Calculated properties

| compound | symmetry | theory | result | lab value |
|---|---|---|---|---|
| triclinic K6TcF12 | P-1, no. 2 | r2SCAN shifted to the HSE06 gap | n∞ 1.54; ε∞ 2.37; n at 589 nm 1.39; long-wavelength refractive-index anisotropy 0.209; optical birefringence at 589 nm 0.206; direct-transition absorption onset at α = 1 × 10⁴ cm⁻¹ 1.50 eV | - |
| tetragonal BaAg2F8 | I422, no. 97 | r2SCAN shifted to the HSE06 gap | n∞ 1.64; ε∞ 2.68; n at 589 nm 1.67; long-wavelength refractive-index anisotropy 0.145; optical birefringence at 589 nm 0.162; Abbe number 23 | - |
| rhombohedral RaTiF6 | R-3m, no. 166 | r2SCAN shifted to the HSE06 gap | n∞ 1.59; ε∞ 2.53; n at 589 nm 1.61; long-wavelength refractive-index anisotropy 0.027; optical birefringence at 589 nm 0.027; Abbe number 58 | - |
| orthorhombic lead tetraborate | Pmn21, no. 31 | r2SCAN shifted to the HSE06 gap | n∞ 1.89; ε∞ 3.59; n at 589 nm 1.92; long-wavelength refractive-index anisotropy 0.004; optical birefringence at 589 nm 0.004; Abbe number 53 | refractive index 1.935 (at 589 nm, higher of two listed indices) |
| triclinic Ag(C6H6N4)(PF6) | P-1, no. 2 | r2SCAN+rVV10 shifted to the HSE06 gap | n∞ 1.67; ε∞ 2.79; n at 589 nm 1.70; long-wavelength refractive-index anisotropy 0.300; optical birefringence at 589 nm 0.331; Abbe number 30 | - |
| Li2CrO4·2H2O | P212121 | r2SCAN shifted to the HSE06 gap | n∞ 1.81; ε∞ 3.26; n at 589 nm 1.86; long-wavelength refractive-index anisotropy 0.042; optical birefringence at 589 nm 0.044; Abbe number 20 | - |
| monoclinic potassium hexafluorocobaltate(III) | C2/m, no. 12 | r2SCAN+U shifted to the HSE06 gap | n∞ 1.45; ε∞ 2.11; n at 589 nm 1.47; long-wavelength refractive-index anisotropy 0.016; optical birefringence at 589 nm 0.017; Abbe number 45 | - |
| TlBC4N4 | I41/a | r2SCAN shifted to the HSE06 gap | n∞ 1.71; ε∞ 2.91; n at 589 nm 1.74; long-wavelength refractive-index anisotropy 0.020; optical birefringence at 589 nm 0.021; Abbe number 34 | - |